Computed values

At the PBEsol+DMFT level, ThCr2Si2-type RbCo2Se2 (space group I4/mmm) shows an electronic specific heat coefficient of 87.10 mJ/(mol K²).

According to PBEsol+DMFT at 600 K with a fixed double counting, Sc3NiGe2 (space group Pnma) has a relative DMFT spectral weight of the magnetic ions at the poorer gap edge (taken as 0 for no gap or a gap set by a wide band) of 0.00 % and an electronic heat capacity coefficient by DMFT of 7.68 mJ/(mol K²).

At the r2SCAN+U level, Rb2CrF6 (space group Fm-3m, no. 225) shows a molar heat capacity at constant volume at 50 K of 70.2 J/(mol K), a molar heat capacity at constant volume at 100 K of 117.0 J/(mol K), a molar heat capacity at constant volume at 200 K of 168.3 J/(mol K), a molar heat capacity at constant volume at 298 K of 192.6 J/(mol K), a molar heat capacity at constant volume at 600 K of 215.1 J/(mol K) and a molar heat capacity at constant volume at 1000 K of 220.5 J/(mol K).

At the DFT (r2SCAN) level, YScZn4 (space group Immm, no. 71) shows an energy above the convex hull of 32 meV per atom, a cohesive energy (E_coh) of 2.75 eV/atom, a Fermi-level density of states of 0.57 per eV per atom, a bare Sommerfeld coefficient of 8.04 mJ/(mol K²) and a D_calc of 5.90 g cm⁻³.

According to r2SCAN+U, Tl2NiIrO6 (space group C2/m) has an energy above the convex hull of 83 meV per atom, a Fermi-level density of states of 0.10 per eV per atom, a bare Sommerfeld coefficient of 2.4 mJ/(mol K²), a D_calc of 10.61 g cm⁻³ and a formation energy with SOC of -0.932 eV/atom.

According to PBEsol+DMFT, Ta4Co3Ir3Al6 (space group Fmm2, no. 42) (Fmm2 chemical order, 50% hetero-pairs) has an electronic specific heat coefficient of 57.02 mJ/(mol K²).

According to DFT (r2SCAN), ZrZn2In (space group P4/mmm, no. 123) has an energy above the convex hull of 0.0 meV per atom, a cohesive energy (E_coh) of 3.12 eV/atom, a Fermi-level density of states of 0.33 per eV per atom, a bare Sommerfeld coefficient of 3.08 mJ/(mol K²) and a D_calc of 7.72 g cm⁻³.

At the DFT (r2SCAN) level, beta-CoSn3 shows an energy above the convex hull of 91 meV per atom, a cohesive energy (E_coh) of 3.54 eV/atom, a Fermi-level density of states of 0.31 per eV per atom, a bare Sommerfeld coefficient of 2.88 mJ/(mol K²), a D_calc of 8.19 g cm⁻³ and a formation energy with SOC of 0.095 eV/atom.

At the DFT (r2SCAN) level, Ti2Mo2C3 (space group C2/m, no. 12) shows an energy above the convex hull of 127 meV per atom, a cohesive energy (E_coh) of 6.74 eV/atom, a Fermi-level density of states of 0.45 per eV per atom, a bare Sommerfeld coefficient of 7.49 mJ/(mol K²) and a D_calc of 6.70 g cm⁻³.

According to DFT (r2SCAN), B2 VMn has a molar heat capacity at constant volume at 50 K of 5.2 J/(mol K), a molar heat capacity at constant volume at 100 K of 23.4 J/(mol K), a molar heat capacity at constant volume at 200 K of 40.4 J/(mol K), a molar heat capacity at constant volume at 298 K of 45.2 J/(mol K), a molar heat capacity at constant volume at 600 K of 48.6 J/(mol K) and a molar heat capacity at constant volume at 1000 K of 49.4 J/(mol K).

At the DFT (r2SCAN) level, MgPd12Pt3 (space group P4/mmm, no. 123) shows an energy above the convex hull of 26 meV per atom, a cohesive energy (E_coh) of 4.38 eV/atom, a Fermi-level density of states of 1.43 per eV per atom, a bare Sommerfeld coefficient of 54.1 mJ/(mol K²), a D_calc of 13.02 g cm⁻³ and a formation energy with SOC of -0.140 eV/atom.

According to DFT (r2SCAN), Sc3AlO6 (space group Cmc2_1, no. 36) has a phonon contribution to the entropy (T = 50 K) of 4 J/(mol K), a phonon contribution to the entropy (T = 100 K) of 25 J/(mol K), a phonon contribution to the entropy (T = 200 K) of 90 J/(mol K), a phonon contribution to the entropy (T = 298 K) of 153 J/(mol K), a phonon contribution to the entropy (T = 600 K) of 299 J/(mol K) and a phonon contribution to the entropy (T = 1000 K) of 419 J/(mol K).

According to PBEsol+DMFT, MoGeO2(11-20) (space group R-3m, no. 166) (4.2 Å slab) has an electronic specific heat coefficient of 20.932 mJ/(mol K²).

According to DFT (r2SCAN), erbium ruthenate pyrochlore (Er2Ru2O7) has a molar heat capacity at constant volume at 50 K of 34 J/(mol K), a molar heat capacity at constant volume at 100 K of 86 J/(mol K), a molar heat capacity at constant volume at 200 K of 167 J/(mol K), a molar heat capacity at constant volume at 298 K of 211 J/(mol K), a molar heat capacity at constant volume at 600 K of 255 J/(mol K) and a molar heat capacity at constant volume at 1000 K of 267 J/(mol K).

According to DFT (PBEsol), BaSrAuAs (space group F-43m, no. 216) has a lowest zone-centre optic mode frequency (negative when imaginary) of 59.59 cm-1, an isotropically averaged linear thermal expansion coefficient (TEC) at 300 K of 17.72 ppm/°C, a thermodynamic Grüneisen parameter γth at 300 K of 1.652, a Cp(300 K) of 100.84 J/(mol K), an entropy at 298.15 K of 200.52 J/(mol K) and a signed birefringence (nε − nω) of 0.000.

According to DFT (r2SCAN), Pd5CuAl4 (space group P4/mmm, no. 123) has an energy above the convex hull of 32 meV per atom, a cohesive energy (E_coh) of 4.66 eV/atom, a Fermi-level density of states of 0.33 per eV per atom, a bare Sommerfeld coefficient of 7.7 mJ/(mol K²) and a D_calc of 8.37 g cm⁻³.

At the PBEsol+DMFT level, MoGaAs (space group P4/nmm) shows an electronic specific heat coefficient of 0.723 mJ/(mol K²).

At the PBEsol+DMFT level, Zr3TiIn2C2 (space group P3m1, no. 156) shows an electronic specific heat coefficient of 5.360 mJ/(mol K²).

At the DFT (r2SCAN) level, L21 Co2ZnGe shows an energy above the convex hull of 41 meV per atom, a cohesive energy (E_coh) of 3.73 eV/atom, a Fermi-level density of states of 0.34 per eV per atom, a bare Sommerfeld coefficient of 3.20 mJ/(mol K²) and a D_calc of 9.22 g cm⁻³.

According to PBEsol+DMFT, LaCuO3 (space group R-3c, no. 167) has an electronic specific heat coefficient of 3.665 mJ/(mol K²).

According to DFT (r2SCAN), Hf3Ge (space group P42/n) has a molar heat capacity at constant volume at 50 K of 40.4 J/(mol K), a molar heat capacity at constant volume at 100 K of 74.0 J/(mol K), a molar heat capacity at constant volume at 200 K of 92.0 J/(mol K), a molar heat capacity at constant volume at 298 K of 96.0 J/(mol K), a molar heat capacity at constant volume at 600 K of 98.8 J/(mol K) and a molar heat capacity at constant volume at 1000 K of 99.6 J/(mol K).

According to r2SCAN, harmonic, ZrCoBe (space group Pnma) has a r2SCAN ratio of the top to the bottom of the first phonon gap (1 if gapless) of 1.74, a vibrational zero-point energy at the r²SCAN level of 49.4 meV per atom, a phonon entropy at 298 K calculated with r2SCAN of 74.4 J/(mol K) and a r2SCAN harmonic volumetric specific heat at 298 K of 2.619 MJ/(m³·K).

At the DFT (r2SCAN) level, AuZn5 (space group Cm) shows an energy above the convex hull of 31 meV per atom, a cohesive energy (E_coh) of 1.89 eV/atom, a Fermi-level density of states of 0.18 per eV per atom, a bare Sommerfeld coefficient of 2.58 mJ/(mol K²), a D_calc of 9.87 g cm⁻³ and a formation energy with SOC of -0.095 eV/atom.

At the PBEsol+DMFT level, Sc3Fe2Ru6Ni (space group R-3m, no. 166) shows an electronic specific heat coefficient of 88.20 mJ/(mol K²).